When pyrite-type RuTe₂ is calculated with DFT (r2SCAN), the rms vibrational amplitude of ruthenium along a single axis at T = 0 K is 0.031 Å and the rms vibrational amplitude of tellurium along a single axis at T = 0 K is 0.031 Å.
When Ge2O3F2 (P-1) is calculated with DFT (r2SCAN), the rms vibrational amplitude of germanium along a single axis at T = 0 K is 0.033 Å, the rms vibrational amplitude of oxygen along a single axis at T = 0 K is 0.050 Å and the rms vibrational amplitude of fluorine along a single axis at T = 0 K is 0.055 Å.
We ran DFT (r2SCAN) on Ag2MnSnS4 (I-4) and found that its rms vibrational amplitude of silver along a single axis at T = 0 K is 0.058 Å, its rms vibrational amplitude of manganese along a single axis at T = 0 K is 0.053 Å, its rms vibrational amplitude of tin along a single axis at T = 0 K is 0.041 Å and its rms vibrational amplitude of sulfur along a single axis at T = 0 K is 0.056 Å.
When Mg6MnVO8 (P4/mmm) is calculated with r2SCAN+U, the rms vibrational amplitude of magnesium along a single axis at T = 0 K is 0.048 Å, the rms vibrational amplitude of manganese along a single axis at T = 0 K is 0.040 Å, the rms vibrational amplitude of vanadium along a single axis at T = 0 K is 0.037 Å and the rms vibrational amplitude of oxygen along a single axis at T = 0 K is 0.052 Å.
We ran DFT (r2SCAN) on Sc2O3 (R-3c) and found that its rms vibrational amplitude of scandium along a single axis at T = 0 K is 0.040 Å and its rms vibrational amplitude of oxygen along a single axis at T = 0 K is 0.054 Å.
We ran DFT (r2SCAN) on NaSi3BO8 (P-1) and found that its rms vibrational amplitude of sodium along a single axis at T = 0 K is 0.072 Å, its rms vibrational amplitude of silicon along a single axis at T = 0 K is 0.041 Å, its rms vibrational amplitude of boron along a single axis at T = 0 K is 0.051 Å and its rms vibrational amplitude of oxygen along a single axis at T = 0 K is 0.057 Å.
We ran DFT (r2SCAN) on CaBi₄Si₃O₁₃ (No. 173) and found that its rms vibrational amplitude of calcium along a single axis at T = 0 K is 0.052 Å, its rms vibrational amplitude of bismuth along a single axis at T = 0 K is 0.032 Å, its rms vibrational amplitude of silicon along a single axis at T = 0 K is 0.042 Å and its rms vibrational amplitude of oxygen along a single axis at T = 0 K is 0.063 Å.
When cubic Cu₂O(SeO₃) is calculated with DFT (r2SCAN), the rms vibrational amplitude of copper along a single axis at T = 0 K is 0.043 Å, the rms vibrational amplitude of selenium along a single axis at T = 0 K is 0.039 Å and the rms vibrational amplitude of oxygen along a single axis at T = 0 K is 0.063 Å.